RuLiKF₆ (P312) / r²SCAN / potassium electric field gradient (V_zz): -2.03 ×10²¹ V/m² / (V_xx − V_yy)/V_zz at the K site: 0.00 / absolute value of the nuclear quadrupole coupling constant of potassium: 2.95 MHz / highest nuclear quadrupole resonance frequency of potassium: 1.48 MHz / lithium electric field gradient (V_zz): 0.00 ×10²¹ V/m² / ruthenium electric field gradient (V_zz): -25.3 ×10²¹ V/m²
NiFeScGe₂ (I4̄m2) / r²SCAN / Sc 3d partial density of states at the Fermi level per eV per Sc atom: 0.69 / Fe 3d partial density of states at the Fermi level per eV per Fe atom: 0.95 / Ni 3d partial density of states at the Fermi level per eV per Ni atom: 0.33 / Ge 4s partial density of states at the Fermi level per eV per Ge atom: 0.010 / Ge 4p partial density of states at the Fermi level per eV per Ge atom: 0.14
La2InSi2 (C2/m) / r²SCAN / cell volume per atom: 26.0 Å³/atom
Nb₃N₅ (Cmcm) / r²SCAN / cell volume per atom: 12.8 Å³/atom
YPS (Pnma) / r²SCAN / calculated minimum vertical gap between the valence and conduction bands: 0.55 eV
GaAu₂Ba (R3̄m) / SCAN / calculated electronic band gap: 0.00 eV
Zn₄CuNi₂ (I4/mmm) / r²SCAN / reflectance (λ = 450 nm): 53 % / reflectance (λ = 550 nm): 57 % / reflectance (λ = 633 nm): 61 % / reflectance (λ = 650 nm): 61 %
HfMn₂Li₃Se₆ (C2/m) / r²SCAN / absolute value of the nuclear quadrupole coupling constant of hafnium: 106 MHz / highest nuclear quadrupole resonance frequency of hafnium: 22.1 MHz